First-principles data

We ran r2SCAN+U on Pb2(VO)3(SeO3)5 [Pnma] and found that its unit cell volume (112 atoms) is 1655 Å³.